InGa5As6 [No. 156]
functional: MACE-MPA-0+D3(BJ) (machine-learned potential)
lowest optical phonon frequency at Γ (imaginary shown as negative): 32.35 cm⁻¹

Ca2In3Sn [No. 8]
functional: PET-OMAD-S (machine-learned potential)
lowest optical phonon frequency at Γ (imaginary shown as negative): 37.26 cm⁻¹

InCdGaF6 [P312]
functional: DFT-r2SCAN
lowest optical phonon frequency at Γ (imaginary shown as negative): 49.18 cm⁻¹
average high-frequency dielectric constant: 2.638
orientationally averaged refractive index in the long-wavelength limit: 1.624
optical birefringence (extraordinary minus ordinary): -0.001

ordered Zn0.25Hg0.75Te [No. 160]
functional: DFT (LDA)
lowest optical phonon frequency at Γ (imaginary shown as negative): 18.90 cm⁻¹

CuZn2Ga [Pmm2]
functional: DFT-HSE06
lowest optical phonon frequency at Γ (imaginary shown as negative): 75.33 cm⁻¹

GaAl3P3Sb [No. 38]
functional: DFT-PBEsol
lowest optical phonon frequency at Γ (imaginary shown as negative): 48.84 cm⁻¹

Na2TiTeO6 [No. 146], ε_biax = -2.4% in the (0001) plane
functional: DFT-PBEsol
lowest optical phonon frequency at Γ (imaginary shown as negative): 156.9 cm⁻¹

BeLiAgGeS4 [I-4]
functional: DFT-HSE06
lowest optical phonon frequency at Γ (imaginary shown as negative): 71.37 cm⁻¹

Y2CuAgSn [No. 38], P = 2 GPa
functional: DFT-r2SCAN
lowest optical phonon frequency at Γ (imaginary shown as negative): 75.32 cm⁻¹

Be4CdTe5 [No. 119], [001] axis strained uniaxially by +0.8%
functional: PET-OMat-S (machine-learned potential)
lowest optical phonon frequency at Γ (imaginary shown as negative): 42.18 cm⁻¹

Sn8SSe6Te [No. 65]
functional: DFT-r2SCAN
lowest optical phonon frequency at Γ (imaginary shown as negative): -56.67 cm⁻¹

RhPdZnAl [No. 99], P = 6 GPa
functional: HISS
lowest optical phonon frequency at Γ (imaginary shown as negative): 135.4 cm⁻¹

SnCd4Se5 [I-4]
functional: PET-OMAD-S (machine-learned potential)
lowest optical phonon frequency at Γ (imaginary shown as negative): 40.93 cm⁻¹

ordered Si0.5Ge0.125Sn0.375 [No. 215]
functional: PET-OMat-S (machine-learned potential)
lowest optical phonon frequency at Γ (imaginary shown as negative): 68.86 cm⁻¹

epsilon-Hf3N2, P = 4.5 GPa
functional: DFT-HSE06
lowest optical phonon frequency at Γ (imaginary shown as negative): 100.6 cm⁻¹

YMnPb [No. 194]
functional: DFT-PBEsol
lowest optical phonon frequency at Γ (imaginary shown as negative): 54.80 cm⁻¹

ordered MgS0.2Te0.8 [No. 82]
functional: PET-MAD-S 1.6 (machine-learned potential)
lowest optical phonon frequency at Γ (imaginary shown as negative): 65.04 cm⁻¹

Mo6Mn4CoPd [No. 139]
functional: PET-OMat-S (machine-learned potential)
lowest optical phonon frequency at Γ (imaginary shown as negative): 89.88 cm⁻¹

Li2RaPbSe4 [No. 121], at the lattice parameters of Li2RaGeSe4
functional: DFT-PBEsol
lowest optical phonon frequency at Γ (imaginary shown as negative): 46.75 cm⁻¹

Ga5AlP3N3 [No. 156]
functional: DFT-PBEsol
lowest optical phonon frequency at Γ (imaginary shown as negative): 51.13 cm⁻¹

Fe2CoSi [No. 216], at the lattice parameters of Fe2CoGe
functional: BEEF-vdW
lowest optical phonon frequency at Γ (imaginary shown as negative): 224.5 cm⁻¹

AuIn3Sb2Te2 [No. 115]
functional: SevenNet-0 (machine-learned potential)
lowest optical phonon frequency at Γ (imaginary shown as negative): 22.14 cm⁻¹

Ta2CN [No. 156]
functional: DFT-r2SCAN
lowest optical phonon frequency at Γ (imaginary shown as negative): 91.36 cm⁻¹

HfTaIn4 [P4/mmm]
functional: DFT-HSE06
lowest optical phonon frequency at Γ (imaginary shown as negative): 61.56 cm⁻¹

BaMg3Se4 [No. 194]
functional: MACE-MPA-0 (machine-learned potential)
lowest optical phonon frequency at Γ (imaginary shown as negative): 29.75 cm⁻¹

TaTi2SiC4 [No. 156], [0001] axis strained uniaxially by -2.4%
functional: DFT-HSE06
lowest optical phonon frequency at Γ (imaginary shown as negative): 87.74 cm⁻¹

Ba2HfPdO6 [No. 225]
functional: BEEF-vdW
lowest optical phonon frequency at Γ (imaginary shown as negative): 98.93 cm⁻¹

LiInS2 (lithium indium disulfide) [No. 115]
functional: DFT-PBEsol
lowest optical phonon frequency at Γ (imaginary shown as negative): 92.14 cm⁻¹

In5GaP2Bi4 [No. 5]
functional: PET-OMat-S (machine-learned potential)
lowest optical phonon frequency at Γ (imaginary shown as negative): 24.82 cm⁻¹

NiCu2In4 [No. 166]
functional: DFT-PBEsol
lowest optical phonon frequency at Γ (imaginary shown as negative): 76.80 cm⁻¹

BaAg2VS4 [No. 23]
functional: DFT-r2SCAN
lowest optical phonon frequency at Γ (imaginary shown as negative): 33.07 cm⁻¹

MgBeSe2 [No. 8]
functional: DFT-r2SCAN
lowest optical phonon frequency at Γ (imaginary shown as negative): 63.60 cm⁻¹